r2SCAN with HSE06 band edges gives a Cd dopant on an Ag site in monoclinic AgSO$_{3}$F (P2$_{1}$) (site 2a at 0.21 0.53 0.22, in the growth that favours it most) a charge-state 0 formation energy (E$_{F}$ at the VB maximum) of 2.69 eV and a charge-state -1 formation energy (E$_{F}$ at the VB maximum) of 5.92 eV. GGA-PBEsol predicts that orthorhombic PtCu$_{2}$Ru$_{3}$Zr$_{3}$Sc$_{3}$ (Imm2) has a density ρ of 8.557 g/cm^3, a mean nearest-neighbour distance of 2.773 Å, a cell length a of 4.560 Å, a b-axis length of 13.69 Å, a length of lattice vector c of 6.429 Å and an average distance between Pt and its 8 nearest neighbours of 2.808 Å. r2SCAN meta-GGA predicts that amorphous Zr71Y15Si14 oxide (remark: a learned potential made the glass) has a dielectric constant κ (static) of 20.711. r2SCAN meta-GGA predicts that the (111) facet of tetragonal NiMnAs (P4/nmm) has a surface energy σ of 1.06 J/m2. HSE06 hybrid DFT predicts that orthorhombic In$_{2}$S$_{3}$ (Cmc2$_{1}$) has a calculated E$_{g}$^dir of 2.32 eV and a calculated E$_{g}$^SOC of 2.22 eV. When In2S3 (I41/amd) is measured, the band gap is 1.96 eV. When In2S3 (β, I41/amd) is measured, the smallest direct gap is 2.0 eV (300 K, optical). r2SCAN meta-GGA gives BaY2Te4 (Pnma) a modulus of rigidity (G) of 22 GPa and a Young's modulus of 56 GPa. r2SCAN meta-GGA predicts that hexagonal GaMg$_{2}$ (P-62c) has a modulus of rigidity (G) of 25.4 GPa, a Young's modulus of 65.5 GPa, a Poisson ratio of 0.29, a density ρ of 3.33 g/cm^3, a bulk modulus of 51.1 GPa and a universal anisotropic index of 0.36. Experimentally, it has a density of 3.25 g/cm³ (single crystal, X-ray density). r2SCAN meta-GGA gives monoclinic Ga$_{2}$Ni$_{8}$Si (C2/m) an elastic stiffness C46 of -2.2 GPa. HSE06 hybrid DFT gives orthorhombic CoLuKO$_{3}$ (Cmcm) a maximum magnitude of the atomic-sphere moment μ(Co) of 2.39 Bohr magnetons. r2SCAN+rVV10 with HSE06 band edges predicts that Co$_{2}$MnSi(110) deposited on LiBr(110), lattice match 2 (remark: this method failed a lab check: a barrier's change between two metals on one substrate) has an n-type Schottky barrier of 2.73 eV and a p-type Schottky barrier of 3.41 eV. r2SCAN+rVV10 predicts that monoclinic CuSe$_{2}$Cl (P2$_{1}$/c) has a mean atoms-in-molecules (AIM) charge on Cu of 0.58 e, a mean atoms-in-molecules (AIM) charge on Se of 0.02 e and a mean atoms-in-molecules (AIM) charge on Cl of -0.63 e. r2SCAN meta-GGA gives cubic Sc$_{5}$Gd$_{3}$O$_{12}$ (Ia-3d) (at 300 K) a phonon thermal conductivity of the isotopically pure crystal of 2.5 W/mK, a C$_{V}$ per unit volume of 2.45 MJ/(m³ K), a specific-heat-weighted anharmonic phonon linewidth in percent of frequency of 3.8 and a cubic-to-harmonic force ratio in percent at classical thermal displacements of 15. r2SCAN meta-GGA gives a neutral vacant Cu site in monoclinic Cu$_{5}$Pt$_{2}$ (C2/m) (site 4i at 0.42 0 0.3, Cu-rich) an unrelaxed formation energy E$_{f}$ of 1.28 eV and a variation of the total magnetic moment of 0.0 Bohr magnetons. HSEsol predicts that rhombohedral InBNP (R3m) (at 15 GPa) has an atomic volume of 12.4 Å³ per atom. HSE06 hybrid DFT predicts that monoclinic CuCs$_{2}$AsO$_{4}$ (P2$_{1}$/m) has a calculated band gap E$_{g}$ of 3.73 eV. r2SCAN+rVV10 with HSE06 band edges predicts that the Fe(110)–Ti-ended tetragonal perovskite-structured PbTiO$_{3}$(100) interface has an n-type Schottky barrier of 0.54 eV. r2SCAN with spin–orbit coupling predicts that monoclinic Pb$_{3}$Na$_{2}$Te$_{4}$ (C2/m) has a spin-splitting energy ΔE (VB) of 0.00 meV, a valence-band spin-splitting strength α$_{v}$ of 0.00 eV Å, a conduction-electron spin splitting of 0.00 meV and a conduction-band spin-splitting constant α of 0.00 eV Å. r2SCAN+rVV10 gives monoclinic VZr$_{2}$Te$_{6}$ (C2/m) an atomic volume of 29.3 Å³ per atom. GGA-PBEsol predicts that tetragonal InPtRhZr (I-4m2) has a minimum optical phonon frequency ω$_{min}$ at the Γ point (imaginary modes negative) of 117.5 1/cm. optB88-vdW gives Cu2ZnHfS4 (I-42m) a minimum optical phonon frequency ω$_{min}$ at the Γ point (imaginary modes negative) of 48.54 1/cm. r2SCAN meta-GGA predicts that a Zn dopant on a Mg site in tetragonal Ga$_{3}$Y$_{4}$Mg (P4/mmm) (1 in 4) has an energy of substitution of -0.77 eV. a dielectric-dependent hybrid with spin–orbit coupling predicts that a SrTiO$_{3}$/La$_{0.5}$Y$_{0.5}$Al$_{0.25}$In$_{0.75}$O$_{3}$ heterostructure grown on SrTiO$_{3}$(001) (remark: this method failed a lab check: barrier for electrons) has a conduction-band edge of La$_{0.5}$Y$_{0.5}$Al$_{0.25}$In$_{0.75}$O$_{3}$ above that of SrTiO$_{3}$ of 1.947 eV. r2SCAN meta-GGA predicts that orthorhombic TaLaO$_{4}$ (Cmc2$_{1}$) has an elastic stiffness C11 of 409 GPa, an elastic stiffness C12 of 68.1 GPa, an elastic stiffness C13 of 143 GPa, an elastic stiffness C22 of 152 GPa, an elastic stiffness C23 of 86.4 GPa and an elastic stiffness C33 of 227 GPa. HSE06 with spin–orbit coupling gives holes in cubic Cd$_{7}$HgTe$_{8}$ (F-43m) an absolute Seebeck coefficient S(T = 600 K) at doping level N = 1e+18 cm⁻³ of 552 uV/K, an absolute Seebeck coefficient S(T = 600 K) at doping level N = 1e+19 cm⁻³ of 355 uV/K, an absolute Seebeck coefficient S(T = 600 K) at doping level N = 1e+20 cm⁻³ of 172 uV/K and an absolute Seebeck coefficient S(T = 600 K) at doping level N = 1e+21 cm⁻³ of 53 uV/K. r2SCAN meta-GGA predicts that the (001) facet of tetragonal Au$_{2}$LaF$_{8}$ (I422) (terminated by a half layer of Au over 4 F) has a surface energy σ of 0.37 J/m2. r2SCAN meta-GGA gives the (11-1) facet of monoclinic Al$_{2}$Cu$_{2}$TeS$_{3}$ (C2) (terminated by CuAlTeS over Cu, from the bulk band edges) a CBM depth below vacuum of 3.90 eV. HLE17 gives monoclinic Cd$_{2}$PbRb$_{2}$S$_{4}$ (C2/m) (remark: doubtful) an orientationally averaged effective hole mass (harmonic average) of 1.480 m_0. r2SCAN meta-GGA gives tetragonal In$_{5}$Zn$_{3}$Sr$_{2}$ (P-4m2) a bare intraband plasma frequency ħω_p of 4.92 eV, a smallest principal Drude plasma energy ħω_p of 3.98 eV, a lowest-energy plasmon of 11.02 eV, a plasmonic figure of merit −ε′/ε″ at 633 nm of 0.28, an absorptance averaged over the solar spectrum in the opaque limit of 36 % and a T$_{lum}$ (film thickness 10 nm) of 18 %. r2SCAN with HSE06 band edges gives a native O interstitial in forsterite (Mg$_{2}$SiO$_{4}$) (Pnma) (in the growth that favours it most) (remark: further charges may be stable) a charge-state +2 formation energy (E$_{F}$ at the VB maximum) of 2.38 eV, a charge-state +1 formation energy (E$_{F}$ at the VB maximum) of 2.02 eV, a charge-state 0 formation energy (E$_{F}$ at the VB maximum) of 3.08 eV, a charge-state -1 formation energy (E$_{F}$ at the VB maximum) of 6.92 eV and a charge-state -2 formation energy (E$_{F}$ at the VB maximum) of 10.60 eV. r2SCAN with spin–orbit coupling predicts that holes in Pu2C3-type Y$_{2}$C$_{3}$ (remark: The undoped crystal's own electrons and holes change the coefficient by 10 μV/K or more up to 10²¹ per cm³ at 300 K, up to 10²¹ at 600 K and up to 10²¹ at 900 K, and the second set's often at heavier doping and lower temperature too. Those values, of which some even have their sign reversed, hang on the overlap, and on giving electrons and holes the same relaxation time. r2SCAN can close a real gap. HSE06 gives these bands no gap) has an absolute Seebeck coefficient S(T = 300 K) at doping level N = 1e+18 cm⁻³ of -16 uV/K, an absolute Seebeck coefficient S(T = 300 K) at doping level N = 1e+19 cm⁻³ of -16 uV/K, an absolute Seebeck coefficient S(T = 300 K) at doping level N = 1e+20 cm⁻³ of -12 uV/K and an absolute Seebeck coefficient S(T = 300 K) at doping level N = 1e+21 cm⁻³ of 23 uV/K. PET-OMat-S (machine-learned potential) gives orthorhombic Li$_{2}$Na$_{2}$Cs$_{4}$TeSe$_{3}$ (Fmm2) (at 6 GPa) a minimum optical phonon frequency ω$_{min}$ at the Γ point (imaginary modes negative) of 52.17 1/cm. r2SCAN meta-GGA gives CePdZn (Pnma) a magnetic polarization J of 0.22 T and a spin polarization at the Fermi level of 25 %.